First-principles data

We ran HSE06 + SOC on electrons in Sr3AlAs3 (space group Cmce) and found that its maximum S²σ/τ at room temperature for abs(S) ≥ 100 μV/K is 2.9 ×10¹⁰ W/(m K² s) and its maximum S²σ/τ at 600 K for abs(S) ≥ 100 μV/K is 11 ×10¹⁰ W/(m K² s). When valence-band holes in AgCu(BF4)2 (space group P-3m1) is calculated with HSE06 + SOC (remark: The holes are so heavy that they may hop rather than move in bands, which the calculation assumes), the largest ratio of power factor to scattering time at room temperature is 0.17 ×10¹⁰ W/(m K² s), the largest ratio of power factor to scattering time at 600 K is 0.098 ×10¹⁰ W/(m K² s) and the largest ratio of power factor to scattering time at 900 K is 0.088 ×10¹⁰ W/(m K² s). We ran HSE06 + SOC on valence-band holes in ScGaO3 (space group C2/c) and found that its largest ratio of power factor to scattering time at room temperature is 11 ×10¹⁰ W/(m K² s), its largest ratio of power factor to scattering time at 600 K is 21 ×10¹⁰ W/(m K² s) and its largest ratio of power factor to scattering time at 900 K is 23 ×10¹⁰ W/(m K² s). We ran HSE06 + SOC on n-type conduction in tritin tetroxide (space group P42/mbc) and found that its largest ratio of power factor to scattering time at room temperature is 8.5 ×10¹⁰ W/(m K² s), its largest ratio of power factor to scattering time at 600 K is 19 ×10¹⁰ W/(m K² s) and its largest ratio of power factor to scattering time at 900 K is 29 ×10¹⁰ W/(m K² s). When n-type conduction in hexagonal holmium trihydride is calculated with r2SCAN + SOC (remark: The undoped crystal's own electrons and holes change the coefficient by 10 μV/K or more up to 10¹⁹ per cm³ at 300 K, up to 10²⁰ at 600 K and up to 10²⁰ at 900 K, and the second set's often at heavier doping and lower temperature too. Those values, of which some even have their sign reversed, hang on the gap, and on giving electrons and holes the same relaxation time. r2SCAN usually makes a gap too narrow. In the DFT code and without spin-orbit coupling, HSE06 gives these bands a gap of 0.18 eV), the maximum S²σ/τ at 900 K for abs(S) ≥ 100 μV/K is 11 ×10¹⁰ W/(m K² s). We ran HSE06 + SOC on electrons in Al11O15N (space group P1) and found that its largest ratio of power factor to scattering time at room temperature is 2.6 ×10¹⁰ W/(m K² s), its largest ratio of power factor to scattering time at 600 K is 7.2 ×10¹⁰ W/(m K² s) and its largest ratio of power factor to scattering time at 900 K is 13 ×10¹⁰ W/(m K² s). We ran r2SCAN + SOC on n-type conduction in Rb3(B12H12)Br (space group R-3m) and found that its maximum S²σ/τ at 600 K for abs(S) ≥ 100 μV/K is 7.5 ×10¹⁰ W/(m K² s) and its maximum S²σ/τ at 900 K for abs(S) ≥ 100 μV/K is 15 ×10¹⁰ W/(m K² s). We ran HSE06 + SOC on valence-band holes in chalcopyrite silver thiogallate (space group I-42d) and found that its maximum S²σ/τ at room temperature for abs(S) ≥ 100 μV/K is 16 ×10¹⁰ W/(m K² s). We ran r2SCAN + SOC on n-type conduction in AgCdInSe3 (space group Cm) (remark: The undoped crystal's own electrons and holes change the coefficient by 10 μV/K or more up to 10¹⁸ per cm³ at 600 K and up to 10¹⁹ at 900 K, and the second set's often at heavier doping and lower temperature too. Those values hang on the gap, and on giving electrons and holes the same relaxation time. r2SCAN usually makes a gap too narrow. HSE06 gives these bands a gap of 0.71 eV) and found that its maximum S²σ/τ at 900 K for abs(S) ≥ 100 μV/K is 4.8 ×10¹⁰ W/(m K² s). When valence-band holes in AsTeSe3 (space group P21/m) is calculated with r2SCAN + SOC (remark: The undoped crystal's own electrons and holes change the coefficient by 10 μV/K or more up to 10²¹ per cm³ at 300 K, up to 10²¹ at 600 K and up to 10²¹ at 900 K, and the second set's often at heavier doping and lower temperature too. Those values, of which some even have their sign reversed, hang on the overlap, and on giving electrons and holes the same relaxation time. r2SCAN can close a real gap. HSE06 gives these bands no gap), the largest ratio of power factor to scattering time at room temperature is 0.014 ×10¹⁰ W/(m K² s), the largest ratio of power factor to scattering time at 600 K is 0.015 ×10¹⁰ W/(m K² s) and the largest ratio of power factor to scattering time at 900 K is 0.027 ×10¹⁰ W/(m K² s). We ran HSE06 + SOC on valence-band holes in MgSc2HfN4 (space group P2/m) and found that its largest ratio of power factor to scattering time at room temperature is 8.4 ×10¹⁰ W/(m K² s), its largest ratio of power factor to scattering time at 600 K is 26 ×10¹⁰ W/(m K² s) and its largest ratio of power factor to scattering time at 900 K is 49 ×10¹⁰ W/(m K² s). When n-type conduction in CuInSeS (space group I212121) is calculated with HSE06 + SOC, the largest ratio of power factor to scattering time at room temperature is 1.3 ×10¹⁰ W/(m K² s), the largest ratio of power factor to scattering time at 600 K is 3.6 ×10¹⁰ W/(m K² s) and the largest ratio of power factor to scattering time at 900 K is 6.5 ×10¹⁰ W/(m K² s). We ran r2SCAN + SOC on n-type conduction in BaNb2V2O11 (space group R-3m) and found that its maximum S²σ/τ at room temperature for abs(S) ≥ 100 μV/K is 7.6 ×10¹⁰ W/(m K² s). When n-type conduction in Na2YbCdSb2 (space group Pmc21) is calculated with r2SCAN + SOC (remark: The undoped crystal's own electrons and holes change the coefficient by 10 μV/K or more up to 10²⁰ per cm³ at 300 K, up to 10²⁰ at 600 K and up to 10²¹ at 900 K, and the second set's often at heavier doping and lower temperature too. Those values hang on the overlap, and on giving electrons and holes the same relaxation time. r2SCAN can close a real gap. HSE06 gives these bands a gap of 0.68 eV), the largest ratio of power factor to scattering time at room temperature is 12 ×10¹⁰ W/(m K² s), the largest ratio of power factor to scattering time at 600 K is 32 ×10¹⁰ W/(m K² s) and the largest ratio of power factor to scattering time at 900 K is 54 ×10¹⁰ W/(m K² s). We ran r2SCAN + SOC on electrons in HfGeSe (space group P4/nmm) (remark: The undoped crystal's own electrons and holes change the coefficient by 10 μV/K or more up to 10²⁰ per cm³ at 300 K, up to 10²¹ at 600 K and up to 10²¹ at 900 K, and the second set's often at heavier doping and lower temperature too. Those values, of which some even have their sign reversed, hang on the overlap, and on giving electrons and holes the same relaxation time. r2SCAN can close a real gap. HSE06 gives these bands no gap) and found that its largest ratio of power factor to scattering time at room temperature is 63 ×10¹⁰ W/(m K² s). When n-type conduction in BaNiO2 (space group Cmcm) is calculated with r2SCAN+U + SOC, the largest ratio of power factor to scattering time at room temperature is 30 ×10¹⁰ W/(m K² s), the largest ratio of power factor to scattering time at 600 K is 48 ×10¹⁰ W/(m K² s) and the largest ratio of power factor to scattering time at 900 K is 54 ×10¹⁰ W/(m K² s). We ran HSE06 + SOC on electrons in Cu2BeGeS4 (space group I-42m) and found that its maximum S²σ/τ at room temperature for abs(S) ≥ 100 μV/K is 7.4 ×10¹⁰ W/(m K² s). We ran r2SCAN + SOC on holes in rock-salt SrSe (space group Fm-3m) and found that its largest ratio of power factor to scattering time at room temperature is 6.3 ×10¹⁰ W/(m K² s), its largest ratio of power factor to scattering time at 600 K is 18 ×10¹⁰ W/(m K² s) and its largest ratio of power factor to scattering time at 900 K is 38 ×10¹⁰ W/(m K² s). We ran r2SCAN + SOC on n-type conduction in Rh3InPbS2 (space group R-3m) (remark: The undoped crystal's own electrons and holes change the coefficient by 10 μV/K or more up to 10²¹ per cm³ at 300 K, up to 10²¹ at 600 K and up to 10²¹ at 900 K, and the second set's often at heavier doping and lower temperature too. Those values hang on the overlap, and on giving electrons and holes the same relaxation time. r2SCAN can close a real gap. HSE06 gives these bands no gap) and found that its largest ratio of power factor to scattering time at room temperature is 2.2 ×10¹⁰ W/(m K² s), its largest ratio of power factor to scattering time at 600 K is 5.1 ×10¹⁰ W/(m K² s) and its largest ratio of power factor to scattering time at 900 K is 4.5 ×10¹⁰ W/(m K² s). We ran r2SCAN + SOC on valence-band holes in half-Heusler TiIrAs (space group F-43m) (remark: The undoped crystal's own electrons and holes change the coefficient by 10 μV/K or more up to 10¹⁸ per cm³ at 900 K, and the second set's often at heavier doping and lower temperature too. Those values hang on the gap, and on giving electrons and holes the same relaxation time. r2SCAN usually makes a gap too narrow. HSE06 gives these bands a gap of 1.42 eV) and found that its maximum S²σ/τ at room temperature for abs(S) ≥ 100 μV/K is 7.9 ×10¹⁰ W/(m K² s). We ran r2SCAN + SOC on electrons in Ba3Al4O9 (space group P-1) and found that its largest ratio of power factor to scattering time at room temperature is 2.8 ×10¹⁰ W/(m K² s), its largest ratio of power factor to scattering time at 600 K is 7.4 ×10¹⁰ W/(m K² s) and its largest ratio of power factor to scattering time at 900 K is 12 ×10¹⁰ W/(m K² s). We ran r2SCAN + SOC on valence-band holes in Bi12SnO20 (space group I23) and found that its largest ratio of power factor to scattering time at room temperature is 11 ×10¹⁰ W/(m K² s), its largest ratio of power factor to scattering time at 600 K is 23 ×10¹⁰ W/(m K² s) and its largest ratio of power factor to scattering time at 900 K is 28 ×10¹⁰ W/(m K² s). When valence-band holes in YBi2O4Br (space group P4/mmm) is calculated with HSE06 + SOC, the largest ratio of power factor to scattering time at room temperature is 12 ×10¹⁰ W/(m K² s), the largest ratio of power factor to scattering time at 600 K is 37 ×10¹⁰ W/(m K² s) and the largest ratio of power factor to scattering time at 900 K is 58 ×10¹⁰ W/(m K² s). We ran HSE06 + SOC on valence-band holes in Ba3SbBO3 (space group P63/mmc) and found that its largest ratio of power factor to scattering time at room temperature is 23 ×10¹⁰ W/(m K² s), its largest ratio of power factor to scattering time at 600 K is 30 ×10¹⁰ W/(m K² s) and its largest ratio of power factor to scattering time at 900 K is 32 ×10¹⁰ W/(m K² s).